DFT results

When Li5Mo3O8 (R3m) is calculated with DFT (r2SCAN), the magnetic moment is 1.00 μB/formula unit.
We ran optB86b-vdW on B1 NbC and found that its total spin moment is 0.00 μB/formula unit.
We ran r2SCAN+U on (H₃O)Mn₇FeO₁₆ (No. 1) and found that its net magnetic moment is 0.00 μB per formula unit.
When Rb₂K₃O₃ (No. 8) is calculated with r2SCAN+rVV10, the magnetic moment per formula unit is 1.00 μB.
We ran r2SCAN+U on NaLiMn₂F₆ (No. 146) and found that its net moment is 0.00 μB/formula unit.
We ran r2SCAN+rVV10 on Y₂CoC (No. 71) and found that its total magnetic moment is 0.00 μB/formula unit.
We ran DFT (r2SCAN) on KNa₂TaO₄ (No. 13) and found that its magnetic moment is 0.00 μB per formula unit.
We ran DFT (r2SCAN) on CoAl₅Te₃O₁₈ (No. 150) and found that its net moment is 0.00 μB/formula unit.
We ran DFT (r2SCAN) on CsAsF₄ (No. 9) and found that its magnetic moment per formula unit is 0.00 μB.
When Pb₂Ni₃O₉ (No. 197) is calculated with DFT (r2SCAN) (remark: the magnetic order is undecided), the total magnetic moment is 0.97 μB per formula unit.
When NiRh₂O₄ (No. 141) is calculated with DFT (r2SCAN), the net magnetisation per formula unit is 0.00 μ_B.
When Fe₃CoB₄ (No. 20) is calculated with DFT (PBE) (remark: another spin order may be lower), the total spin moment is 4.20 μB/formula unit.